magnesium cadmium zinc telluride (MgCd3Zn2Te6) (Cm)
functional: DFT-HSE06
cell volume V (Z = 2): 790.0 Å³

magnesium hafnium nitride (MgHfN2) (I41/amd)
functional: DFT-HSE06
cell volume V (Z = 4): 178.4 Å³
volume per atom: 11.15 Å³

lead germanide (PbGe7) (P3m1)
functional: GFN1-xTB (tight binding)
cell volume V (Z = 1): 209.5 Å³

hafnium zirconium iodide (HfZrI8) (P2)
functional: PBE+D3(BJ)
cell volume V: 397.7 Å³
number of formula units Z: 1

Fe-Pd-Ni compound Fe4PdNi5 (Pmmm)
functional: DFT-PBEsol
cell volume V: 112.2 Å³
number of atoms in the cell: 10

Ir-Co compound IrCo5 (Cmmm)
functional: DFT-PBEsol
cell volume V: 132.4 Å³
number of atoms in the cell: 12
volume per atom: 11.03 Å³

Pb3S2Br2 (R-3m)
functional: r2SCAN+rVV10
cell volume V (hexagonal axes): 625.8 Å³
number of atoms in the cell: 21

cubic perovskite AlBiO3
functional: DFT-PBE
cell volume V (5 atoms): 54.58 Å³

Ba-Cu-Ag compound Ba2CuAg (R3m)
functional: PET-OMat-S (machine-learned potential)
cell volume V (hexagonal axes, 12 atoms): 486.8 Å³

Ag-Zn compound AgZn (P4/mmm)
functional: DFT (LDA)
cell volume V: 29.26 Å³
number of atoms in the cell: 2

beta-PdCu
functional: DFT (LDA)
cell volume V: 25.27 Å³
number of atoms in the cell: 2
volume per atom: 12.64 Å³

ε-InSe
functional: RPBE+D3
cell volume V (8 atoms): 242.4 Å³